First-principles data

Tl2BaWF8 (P-1) by r2SCAN+U => V_zz at the Tl nucleus 14.0 ×10²¹ V/m², asymmetry parameter η of the Tl EFG tensor 0.30, V_zz at the Ba nucleus -10.6 ×10²¹ V/m², asymmetry parameter η of the Ba EFG tensor 0.85, Ba quadrupolar coupling magnitude 60.7 MHz, position of the highest-frequency peak in the barium NQR spectrum 33.8 MHz
NaBa4Pu3O12 (C2/m) by r2SCAN+U => V_zz at the Na nucleus 0.048 ×10²¹ V/m², asymmetry parameter η of the Na EFG tensor 0.04, Na quadrupolar coupling magnitude 0.121 MHz, position of the highest-frequency peak in the sodium NQR spectrum 0.061 MHz
CsOsTaO6 (Imma) by r2SCAN => V_zz at the Cs nucleus -0.70 ×10²¹ V/m², asymmetry parameter η of the Cs EFG tensor 0.34, Cs quadrupolar coupling magnitude 0.058 MHz, position of the highest-frequency peak in the cesium NQR spectrum 0.012 MHz, V_zz at the Ta nucleus -13.5 ×10²¹ V/m², asymmetry parameter η of the Ta EFG tensor 0.74
tavorite-type Fe(SO4)(OH) by r2SCAN+U => V_zz at the Fe nucleus -7.62 ×10²¹ V/m², asymmetry parameter η of the Fe EFG tensor 0.18, V_zz at the H nucleus 4.05 ×10²¹ V/m², asymmetry parameter η of the H EFG tensor 0.10, H quadrupolar coupling magnitude 0.280 MHz, position of the highest-frequency peak in the hydrogen NQR spectrum 0.217 MHz
Ba3GeO5 (P-43m) by r2SCAN => V_zz at the Ba nucleus -9.81 ×10²¹ V/m², asymmetry parameter η of the Ba EFG tensor 0.00, Ba quadrupolar coupling magnitude 56.0 MHz, position of the highest-frequency peak in the barium NQR spectrum 28.0 MHz, V_zz at the Ge nucleus 0.00 ×10²¹ V/m²
AgZn3Ga3 (P6_3/m) by r2SCAN => V_zz at the Ag nucleus -0.89 ×10²¹ V/m², asymmetry parameter η of the Ag EFG tensor 0.00, V_zz at the Zn nucleus 3.64 ×10²¹ V/m², asymmetry parameter η of the Zn EFG tensor 0.17, Zn quadrupolar coupling magnitude 10.7 MHz, position of the highest-frequency peak in the zinc NQR spectrum 3.20 MHz
CaCoZnP (P4/nmm) by r2SCAN => V_zz at the P nucleus 0.02 ×10²¹ V/m²
RbPdVS4 (I4/mcm) by r2SCAN+rVV10 => V_zz at the Rb nucleus 2.97 ×10²¹ V/m², asymmetry parameter η of the Rb EFG tensor 0.00, Rb quadrupolar coupling magnitude 9.58 MHz, position of the highest-frequency peak in the rubidium NQR spectrum 4.79 MHz, V_zz at the V nucleus 0.118 ×10²¹ V/m², asymmetry parameter η of the V EFG tensor 0.00
Y9In3C2 (P-3m1) by r2SCAN => V_zz at the C nucleus 0.08 ×10²¹ V/m², asymmetry parameter η of the C EFG tensor 0.00
ZnIn3 (P4/mmm) by r2SCAN => V_zz at the Zn nucleus -0.73 ×10²¹ V/m², asymmetry parameter η of the Zn EFG tensor 0.00, Zn quadrupolar coupling magnitude 2.16 MHz, position of the highest-frequency peak in the zinc NQR spectrum 0.647 MHz
SmCoB5O10 (P2_1/c) by r2SCAN+U => V_zz at the Co nucleus 7.72 ×10²¹ V/m², asymmetry parameter η of the Co EFG tensor 0.79, Co quadrupolar coupling magnitude 78.4 MHz, position of the highest-frequency peak in the cobalt NQR spectrum 15.7 MHz
CsCrP2O7 (P2_1/c) by r2SCAN+U => V_zz at the Cs nucleus -10.0 ×10²¹ V/m², asymmetry parameter η of the Cs EFG tensor 0.91, Cs quadrupolar coupling magnitude 0.831 MHz, position of the highest-frequency peak in the cesium NQR spectrum 0.162 MHz, V_zz at the Cr nucleus -0.68 ×10²¹ V/m², asymmetry parameter η of the Cr EFG tensor 0.28